CdZn4STe4 [Imm2] was studied in DFT (PBEsol), where its cell volume (20 atoms) equals 542.4 Å³.
Within PET-OMAD-S (machine-learned potential), Cd₂HgS₂Se [No. 44] is found to have a unit cell volume (Z = 2) of 312.0 Å³.
C₂₄H₅₆BiI₉N₄ [No. 2] was studied in DFT (PBEsol), where its volume of the unit cell (Z = 1) equals 1175 Å³.
Within SevenNet-l3i5+D3(BJ) (machine-learned potential), HfGeSi₂O₈ [No. 44] is found to have a unit cell volume of 227.6 Å³ and a number of formula units Z of 2.
YIrC [No. 198] was studied in DFT (r2SCAN), where its cell volume equals 183.5 Å³ and its number of formula units Z equals 4.
SrNi₂As₂ [No. 129] was studied in DFT (PBEsol), where its cell volume V (Z = 2) equals 168.0 Å³ and its volume per atom equals 16.80 Å³.
Within r2SCAN+rVV10, Hf₂Zr₂CN₃ [No. 164] is found to have a unit cell volume of 95.87 Å³ and a number of atoms in the cell of 8.
Within r2SCAN+rVV10, yttrium pyrosilicate [No. 15] is found to have a unit cell volume of 1074 Å³ and a number of formula units Z of 8.
GaAl₇N₈ [No. 65] was studied in PET-OMat-S+D3(BJ) (machine-learned potential), where its unit cell volume equals 267.7 Å³ and its number of atoms in the cell equals 32.
Within DFT (r2SCAN), Nb5N7 [C2/m] is found to have a volume of the unit cell (Z = 2) of 283.0 Å³.
Within DFT (PBEsol), CoFe [No. 166] is found to have a unit-cell volume (hexagonal axes) of 64.43 Å³ and a number of atoms in the cell of 6.
rock-salt ScN [Fm-3m] was studied in DFT (PBEsol), where its cell volume V equals 89.46 Å³ and its number of formula units Z equals 4.
Within r2SCAN+rVV10, TiZn [No. 123] is found to have a conventional cell volume of 30.09 Å³ and a number of atoms in the cell of 2.
Within DFT (PBEsol), Ti₂Co₃NiSiGe₃ [No. 1] is found to have a unit-cell volume of 132.9 Å³ and a number of atoms in the cell of 10.
Within DFT (PBEsol), NaCl-type cadmium selenide is found to have a unit cell volume (8 atoms) of 179.0 Å³.
Pr₂MgSb₄ [No. 115] was studied in r2SCAN+rVV10, where its unit cell volume (Z = 1) equals 208.5 Å³.
Within PET-MAD-S 1.6 (machine-learned potential), BaTiO3 [R-3] is found to have a volume of the conventional unit cell (hexagonal axes) of 429.7 Å³, a number of atoms in the cell of 30 and a volume per atom of 14.32 Å³.
γ-zirconium monohydride was studied in PET-OMAD-S (machine-learned potential), where its conventional cell volume (4 atoms) equals 50.82 Å³.
SrCaNCl [No. 187] was studied in PET-MAD-S 1.6 (machine-learned potential), where its unit cell volume equals 168.8 Å³, its number of formula units Z equals 2 and its volume per atom equals 21.10 Å³.
Within r2SCAN+rVV10, sodium trisulfide [No. 44] is found to have a volume of the conventional unit cell of 234.0 Å³ and a number of formula units Z of 2.
Within DFT (r2SCAN), Cu3Sn [I4/mmm] is found to have a unit cell volume (8 atoms) of 112.0 Å³.
Within r2SCAN+rVV10, Cu₁₅Cd₈TiSn₈Te₁₆S₁₆ [No. 1] is found to have a conventional cell volume of 1612 Å³, a number of formula units Z of 1 and a volume per atom of 25.18 Å³.
Co2TcO4 [Imma] was studied in r2SCAN+U, where its unit cell volume (28 atoms) equals 312.8 Å³.
Zr₂Ti₃BSb₃ [No. 193] was studied in r2SCAN+rVV10, where its volume of the conventional unit cell (18 atoms) equals 330.1 Å³.